r2SCAN+rVV10 gives Cu3HgS8 (R-3) a unit cell volume (hexagonal axes) of 618.5 Å³ and a number of formula units Z of 3.

WC predicts that CaLa₂Cu (No. 123) has a cell volume V (4 atoms) of 124.3 Å³.

PET-OMat-S (machine-learned potential) gives zincblende magnesium selenide a cell volume V of 215.9 Å³, a number of formula units Z of 4 and a volume per atom of 26.99 Å³.

DFT (r2SCAN) predicts that YAlPAs (No. 156) has a unit cell volume of 215.2 Å³ and a number of formula units Z of 2.

DFT-PBEsol gives TiV₅C₄ (No. 12) a unit cell volume of 205.8 Å³, a number of atoms in the cell of 20 and a volume per atom of 10.29 Å³.

OFR2 gives Ta (Im-3m) a volume of the unit cell (2 atoms) of 35.46 Å³ and a volume per atom of 17.73 Å³.

PET-OMat-S (machine-learned potential) gives Sr₂Pt₂Al (No. 71) a unit cell volume of 242.9 Å³, a number of atoms in the cell of 10 and a volume per atom of 24.29 Å³.

DFT-PBEsol gives SnPb₃Ge₄Si₄ (No. 8) a unit cell volume of 636.2 Å³ and a number of formula units Z of 2.